Mn1 O6 Pb1 Pu1 (No. 163)
functional: r²SCAN
magnitude of the Mn spin magnetic moment with spin-orbit coupling: 2.44 μB
magnitude of the Pu spin magnetic moment with spin-orbit coupling: 1.95 μB
total spin mag. moment incl. SO coupling: 4.88 μB per formula unit

antifluorite Li2O
functional: r²SCAN
vibrational contribution to the free energy at 50 K: 83 meV per atom
vibrational contribution to the free energy at 100 K: 83 meV per atom
vibrational contribution to the free energy at 200 K: 79 meV per atom
vibrational contribution to the free energy at 298 K: 70 meV per atom
vibrational contribution to the free energy at 600 K: 9 meV per atom
vibrational contribution to the free energy at 1000 K: -125 meV per atom

P63/mmc MnAs(10-11) on P-3m1 HfS2(0001)
functional: r2SCAN+rVV10 with HSE06 band edges
remark: this method failed a lab check: a barrier's change between two metals on one substrate
n-SBH: 0.23 eV
p-SBH: 1.61 eV

Cs2PbCl6(111) [Fm-3m]/Ag2GeS3(100) [Cmc2_1] junction
functional: r2SCAN+rVV10
work per unit area to separate the interface into two free surfaces: 0.220 J/m^2
closest atomic contact across the interface: 3.08 Å
interface dipole barrier: -0.274 eV

Ca2 Cd1 Np1 O6 (No. 146)
functional: r²SCAN
electron band mass: 5.10 m0

Co4 Cr2 O16 Sc3 V3 (No. 3)
functional: r²SCAN
average volume per atom: 10.9 Å3/atom

Ir2 Mg1 O9 Sr3 (No. 164)
functional: r²SCAN
remark: has imaginary modes
minimum phonon frequency (negative if imaginary): -128 cm^-1

Cl3 I1 Ta1 (No. 71)
functional: r2SCAN+rVV10
electron m* (∥ c): 2.7 m0
effective mass of electrons along the crystallographic b axis: 3.2 m0
electron effective mass along a: 3.3 m0

Ag4 Ca5 (No. 12)
functional: r²SCAN
remark: metallic, and in good metals electrons carry most of the heat
bulk/shear modulus ratio: 2.75
longitudinal sound velocity: 3.43 km/s
transverse acoustic velocity: 1.70 km/s
Debye-averaged speed of sound: 1.90 km/s
Debye characteristic temperature: 185 K
minimum lattice thermal conductivity: 0.40 W/(m K)

Ni7 Pt1 Si8 (No. 2)
functional: r²SCAN
vibrational contribution to the free energy at 50 K: 47 meV per atom
vibrational contribution to the free energy at 100 K: 45 meV per atom
vibrational contribution to the free energy at 200 K: 34 meV per atom
vibrational contribution to the free energy at 298 K: 14 meV per atom
vibrational contribution to the free energy at 600 K: -88 meV per atom
vibrational contribution to the free energy at 1000 K: -282 meV per atom

B1 Bi2 Hf6 (No. 189)
functional: r²SCAN
density of states at the Fermi level with spin-orbit coupling: 0.30 per eV per atom

NiSi0.5Ge0.5(010)//Si0.5Ge0.5(001) interface, La on Ni site, 1.62×10¹⁴ atoms/cm²
functional: r²SCAN
remark: another sort of site lies lower; a nearly equal site gives another shift; an idealized interface; this method failed its lab check
ΔE(X_Ni, interface) vs. main interface site: 0.04 eV
E(Ge site, 2nd NiSi0.5Ge0.5 atomic layer) − E(main interface site): -1.14 eV
E(Ni site, 2nd NiSi0.5Ge0.5 atomic layer) − E(main interface site): 0.00 eV
dopant energy on the Ge sublattice deep inside NiSi0.5Ge0.5, relative to the primary interface site: 0.86 eV
dopant energy on the Ni sublattice deep inside NiSi0.5Ge0.5, relative to the primary interface site: 2.21 eV